| Compound | Symmetry | Functional | Result |
|---|---|---|---|
| trigonal LiAlGeSi6As2 | P3m1 | Boltzmann equation in the hybrid HSE06 | coherence (tunnelling) conductivity normalised to total κ_L at 300 K (HSE06 + BTE) 0.46 %; κ_L,max/κ_L,min (HSE06, 300 K) 8.2; HSE06 lattice thermal conductivity along the least conductive direction at 300 K 4.44 W/m·K; mean fractional phonon linewidth ⟨Γ/ω⟩ at T = 300 K from HSE06 0.5 %; orientationally averaged κ_ph at T = 300 K from the BTE with HSE06 force constants 25.81 W/m·K |
| rhombohedral Ba2SSe | R-3m | r²SCAN-L | atomic volume 34 Å³ per atom |
| cubic Pd4InSn12 | Im-3 | r2SCAN | bare plasma frequency ω_pl 3.30 eV; root mean square (RMS) electron velocity on the Fermi surface 5.15 ×10⁵ m/s; figure of merit ρ_0λ 25.3 ×10⁻¹⁶ Ω m² |
| Ca2ScZrBi4 | P2/m | r²SCAN+rVV10 | D(E_F) with spin-orbit interaction 0.25 per eV per atom |